First-principles data

Q: What does r2SCAN give for pyrite-type MnSe2?
A: The net moment is 0.00 μB/atom.
In experiments on MnSe2 (P-3m1), the saturation moment per atom is 1.3 μB (monolayer, film, approximate, MBE-grown on GaSe-seeded GaAs).

Task: estimate the r2SCAN result for CaLaMgZn [P4mm].
Answer: net moment 0.07 μB/atom

Task: estimate the PBEsol result for Lu2CoNi3 [R-3m].
Answer: net moment 0.08 μB/atom

Task: estimate the r²SCANh result for triclinic Cd16Ge16AsN31 [P1].
Answer: net moment 0.00 μB/atom

Task: estimate the r2SCAN result for rhombohedral LaFe2Si (lanthanum iron silicide) [R3m].
Answer: net moment 0.93 μB/atom

Task: estimate the r2SCAN result for Mo2CoBe3 [P63/mmc].
Answer: net moment 0.00 μB/atom

Q: What does r2SCAN give for monoclinic Sc-Ti compound ScTi5 [C2/c]?
A: The net moment is 0.00 μB/atom.

Q: What does HISS give for monoclinic MoCrSb4 (molybdenum chromium antimonide) [Cm] (ε_biax = +1.2% in the (001) plane)?
A: The net moment is 0.00 μB/atom.

Task: estimate the r²SCAN+U result for monoclinic CoFe2PaO6 (cobalt iron protactinium oxide) [Pc].
Answer: net moment 0.20 μB/atom

Q: What does PBEsol give for tetragonal La-Y-Mg compound La2YMg2 [I4/mmm]?
A: The net moment is 0.00 μB/atom.

Task: estimate the r2SCAN result for orthorhombic Sc3Te (scandium telluride) [Cmcm] (remark: the magnetic order is undecided).
Answer: net moment 0.24 μB/atom

Task: estimate the r²SCAN+U+rVV10 result for CuSO4·5H2O [P-1].
Answer: net moment 0.05 μB/atom

Task: estimate the r2SCAN result for orthorhombic SrAg2GeS4 [Ama2].
Answer: net moment 0.00 μB/atom

Q: What does r2SCAN give for cubic RaZrO3 (radium zirconium oxide) [Pm-3m]?
A: The net moment is 0.00 μB/atom.

Task: estimate the r2SCAN result for Sr2MgNpO6 [P21/c].
Answer: net moment 0.00 μB/atom

Q: What does r2SCAN give for Bi [Im-3m]?
A: The net moment is 0.00 μB/atom.

Q: What does r²SCAN+rVV10 give for monoclinic Cs2Y2PuS6 (cesium yttrium plutonium sulfide) [C2/m]?
A: The net moment is 0.00 μB/atom.

Q: What does r2SCAN give for orthorhombic V-Ru-Ir compound V6RuIr5 [Cmmm]?
A: The net moment is 0.00 μB/atom.

Q: What does r²SCAN+U give for monoclinic SrNiSi2O6 [C2/c]?
A: The net moment is 0.00 μB/atom.

Task: estimate the r²SCANh result for orthorhombic CaAg2SiSe4 [I222].
Answer: net moment 0.00 μB/atom

Q: What does r2SCAN give for Li3SeF [Pm-3m]?
A: The net moment is 0.00 μB/atom.

Q: What does PBEsol give for antiperovskite Fe3ZnC?
A: The net moment is 0.80 μB/atom.

Q: What does PBEsol give for hexagonal MnP2 (manganese phosphide) [P6/mmm] (remark: not the ground state)?
A: The net moment is 0.00 μB/atom.

Task: estimate the r2SCAN result for monoclinic CoRh2Se4 (cobalt rhodium selenide) [C2/m].
Answer: net moment 0.00 μB/atom

Task: estimate the r²SCAN+U result for monoclinic Li3FeCr2O6 (lithium iron chromium oxide) [C2/m].
Answer: net moment 0.00 μB/atom

Q: What does r2SCAN give for Y3Bi5O12 [I-43m]?
A: The net moment is 0.00 μB/atom.

Task: estimate the r2SCAN result for rhombohedral Li3Ga4AsTe6 [R3].
Answer: net moment 0.00 μB/atom

Q: What does r²SCAN+rVV10 give for Sc2ZrTiCo4 [P4/mmm] (+3.6% biaxial strain in the (100) plane) (remark: doubtful)?
A: The net moment is 0.28 μB/atom.

Q: What does PBEsol give for antiperovskite Co4N (+2% [111] uniaxial strain, lateral dimensions fixed)?
A: The net moment is 1.25 μB/atom.

Task: estimate the r²SCAN+rVV10 result for tetragonal Sr4Cd4SbAs3F4 [P4mm].
Answer: net moment 0.00 μB/atom

Q: What does r²SCAN+U give for triclinic Ca2MnV2O8·2H2O [P-1]?
A: The net moment is 0.26 μB/atom.

Q: What does r2SCAN give for rhombohedral Y-Rh-Sn compound Y3Rh4Sn [R-3m]?
A: The net moment is 0.06 μB/atom.